Calculated properties

compound  symmetry  case  theory  remark  result  experimental value
Br4HgIn4  C2/m, no. 12  -  r2SCAN+rVV10  -  electron effective mass for density of states calculations 0.93 m_0; effective conduction band density of states (300 K) 2.2e+19 cm⁻³; energy of the next conduction band above the lowest one 0.39 eV; effective mass (holes) 0.81 m_0; m*_DOS,h 2.4 m_0; effective valence band density of states (300 K) 9.2e+19 cm⁻³  -
RhPdNiAl  F-43m  (110) surface, 8.4 Å film  DFT-HSE06  -  DOS near EF (about ±0.2 eV) 0.274 states/eV per atom; spin polarization P close to the Fermi level -0.22 %; max. atomic spin moment ms 1.346 μ_B  -
rutile GeO2  -  interstitial In diffusion, 3+ charge state  DFT-HSE06  In r2SCAN a form with the displaced host atom further from the guest, or the host further rearranged, lies up to 0.5 eV below the lowest compact form  migration barrier along [0 0 1] 0.89 eV  -
La3Rh2Al4  C2/m  -  DFT-r2SCAN  metallic, and in good metals electrons carry most of the heat  Pugh's ratio B/G 2.22; longitudinal sound velocity vL 4.42 km s⁻¹; vt 2.34 km s⁻¹; average speed of sound 2.62 km s⁻¹; Debye temperature 275 K; glass limit of κ_lat 0.63 W/(m·K)  -
HfO6ScW  P4_2nm, no. 102  -  r2SCAN+U  -  average tungsten spin moment with its induced spin polarisation included 1 μ_B  -
SSc4SeTe4  Pm, no. 6  -  DFT (LDA)  -  formation enthalpy -1.5 eV per atom  -
La2NiP2Pt  P-6m2, no. 187  -  DFT-r2SCAN  -  DOS at the Fermi level 0.33 per eV per atom  -
Cr2Se3  P-31c  -  DFT-r2SCAN  -  formation enthalpy -0.8 eV per atom  Cr2Se3 (phase not stated): formation enthalpy = -268 kJ/mol (derived from transport rate data, chemical transport rates)
Cl4F2NpRb2  C2/m, no. 12  -  r2SCAN+rVV10  -  distance to the convex hull 16 meV per atom; cohesive energy 4.29 eV per atom; density 4.15 g/cm3  -
S7Tb5  C2/m, no. 12  -  DFT-r2SCAN  4f levels left out  theoretical Eg 0.0 eV  -
Ni12SiTi3  P4/mmm, no. 123  -  DFT-r2SCAN  -  cell volume per atom 11 A^3/atom  -
BiBrCaS2  C2/m, no. 12  +3% equibiaxial strain in (010), other strain components zero  DFT-r2SCAN  without LO-TO splitting  highest Γ-point phonon frequency 301 1/cm  -
BCu2GaSe4  I-4, no. 82  at 600 kelvin  DFT-r2SCAN  -  median mean free path of heat carriers 52 nm; median vg (heat carriers) 2.5 km s⁻¹; median relaxation time of heat-carrying phonons 19 ps  -
In2Te4Zn(101) slab  I-4, no. 82  -  r2SCAN+rVV10  -  γ_surf 0.5 J m⁻²  -
Eu4O12Pa3  P1, no. 1  -  DFT-r2SCAN  -  theoretical Eg 0.0 eV  -
N6UY3Zr2  C2/m, no. 12  -  DFT-r2SCAN  -  DOS at the Fermi level (SOC included) 0.35 per eV per atom  -
Ca2N3Nb  C2/c, no. 15  -3% equibiaxial strain in (010), other strain components zero  DFT-PBEsol  -  harmonic average of the effective mass of holes over crystal directions 1.534 m_0; strain energy per atom 18.75 meV per atom; avg. in-plane stress (+ = tension) -6.806 GPa  -
FeNi4Pt4  I4/mmm  -  DFT-r2SCAN  -  m(Fe) 3.36 μ_B; m(Ni) 0.91 μ_B; m(Pt) 0.37 μ_B  -
Pd5Cu4  I4/mmm  (101) surface, 13.4 Å film  PET-OMat-S (machine-learned potential)  -  γ_surf 1.5 J m⁻²  -
AlO3Rh  R3c, no. 161  temperature: 300  DFT-HSE06  -  phonon thermal conductivity in the direction of highest conductivity at 300 K from HSE06 Boltzmann transport calculations 40.53 W/(m·K); isotropic average of κl at 300 K in the absence of isotopic disorder (HSE06 Boltzmann transport calculation) 37.96 W/(m·K); 4ph share of the total scattering rate of heat-carrying phonons at 300 K (HSE06 phonon BTE) 2.5 %; Λ at κ_cum/κL = 0.5 (HSE06 phonon BTE, 300 K) 97.9 nm; κph(300 K) along a from HSE06 Boltzmann transport calculations 36.64 W/(m·K); lattice thermal conductivity along the b axis at 300 K from the Boltzmann transport equation with HSE06 36.64 W/(m·K)  -
Fe2IrPt  I4/mmm, no. 139  -  r2SCAN + spin-orbit coupling  -  μ_orb of Fe (spins ∥ c) 0.073 μ_B  -
Ni4Sb4Ti3  I-42m, no. 121  -  DFT-r2SCAN  -  C11 216 GPa; C12 83.4 GPa; C13 80.7 GPa; C33 209 GPa; C44 69.4 GPa; C66 74.0 GPa  -
BaMgZnBi2  P3m1  -  r2SCAN+rVV10  -  Mg quadrupolar coupling magnitude 0.620 MHz; frequency of the uppermost Mg NQR line 0.186 MHz; electric field gradient Vzz at Zn -0.38 ×10²¹ V/m²; Zn-site field-gradient asymmetry parameter 0.00; Zn quadrupolar coupling magnitude 1.12 MHz; frequency of the uppermost Zn NQR line 0.336 MHz  -
AlHfNiRh  F-43m, no. 216  -  DFT-r2SCAN  -  theoretical SOC-corrected band gap 0.00 eV  -
Br2F16Sb3  C2/c, no. 15  -  r2SCAN+rVV10  -  Sb 5s PDOS per atom integrated over occupied states 0.6; occupied Sb 5s band center relative to the valence band maximum -9.02 eV; Sb 5p PDOS per atom integrated over occupied states 0.8; occupied Sb 5p band center relative to the valence band maximum -5.66 eV; Br 4p PDOS per atom integrated over occupied states 4.4; occupied Br 4p band center relative to the valence band maximum -2.37 eV  -
Ti6Al2C  -  (111) film, about 14 Å thick (on the ordered crystal's own axes)  DFT-PBEsol  -  work function 4.4 eV  -
AuFe3Pd2  C2/m, no. 12  -  DFT-r2SCAN  -  theoretical Eg 0.0 eV  -
Sc3GaO6  R-3  -  DFT-HSE06  -  κph(300 K) along a from HSE06 Boltzmann transport calculations 12.65 W/(m·K); lattice thermal conductivity along the b axis at 300 K from the Boltzmann transport equation with HSE06 12.65 W/(m·K); c-axis κl at T = 300 K obtained by solving the BTE at the HSE06 level 11.68 W/(m·K); Λ at κ_cum/κL = 0.5 (HSE06 phonon BTE, 300 K) 61.0 nm; isotropic average of κl at 300 K in the absence of isotopic disorder (HSE06 Boltzmann transport calculation) 12.36 W/(m·K); 4ph share of the total scattering rate of heat-carrying phonons at 300 K (HSE06 phonon BTE) 2.6 %  -
SnIrTe  P21/c  -  DFT-r2SCAN  -  cell volume per atom 23 A^3/atom  -
Ba3ZrRuO7  I4mm  99Ru Mössbauer spectrum  DFT-r2SCAN  -  isomeric shift of ruthenium referred to Ru metal -0.41 mm/s; quadrupolar coupling constant at the Ru nucleus 0.66 mm/s; electric field gradient Vzz at Ru 8.50 ×10²¹ V/m²; Ru-site field-gradient asymmetry parameter 0.17  -
3R-MoS2  R3m, no. 160  I_{S} (site 2 of 2), site fraction 1/32  vdW-DF  doubtful: it includes the strain energy of another functional's geometry  substitution energy 2.2 eV  -
Pd (110)–ML MoSSe (S side down) interface  -  -  r2SCAN+rVV10  -  unrelaxed interfacial cleavage energy 1.68 J m⁻²; vertical distance between the monolayer and the surface 2.13 Å; contact work function 4.81 eV  -